When Fr3Os2O8 (R-3m) is calculated with DFT-r2SCAN, the mean Bader charge (Fr) is 0.92 e, the mean Bader charge (Os) is 2.42 e and the mean Bader charge (O) is -0.95 e. When CrSnF4 (C2/c) is calculated with r²SCAN+U, the mean Bader charge (Cr) is 1.59 e, the mean Bader charge (Sn) is 1.68 e and the mean Bader charge (F) is -0.82 e. When C16H18Cl2N2OZn (P-1) is calculated with r²SCAN+rVV10, the mean Bader charge (N) is -1.35 e, the mean Bader charge (H) is 0.06 e, the mean Bader charge (Zn) is 1.19 e, the mean Bader charge (C) is 0.19 e, the mean Bader charge (O) is -1.16 e and the mean Bader charge (Cl) is -0.68 e. When CaScRuO6 (P-31c) is calculated with DFT-r2SCAN, the mean Bader charge (Ca) is 1.66 e, the mean Bader charge (Sc) is 2.09 e, the mean Bader charge (Ru) is 2.39 e and the mean Bader charge (O) is -1.02 e. When SrBiO3 (R-3) is calculated with DFT-r2SCAN, the mean Bader charge (Sr) is 1.63 e, the mean Bader charge (Bi) is 2.26 e and the mean Bader charge (O) is -1.30 e. When lead fluorosilicate (R-3m) is calculated with DFT-r2SCAN, the mean Bader charge (Pb) is 1.72 e, the mean Bader charge (Si) is 3.41 e and the mean Bader charge (F) is -0.86 e. We ran DFT-r2SCAN on Pt2Ge5 (C2/c) and found that its mean Bader charge (Pt) is -0.97 e and its mean Bader charge (Ge) is 0.39 e. When VMo2B2 (Cmmm) is calculated with DFT-r2SCAN, the mean Bader charge (V) is 0.83 e, the mean Bader charge (Mo) is 0.39 e and the mean Bader charge (B) is -0.81 e.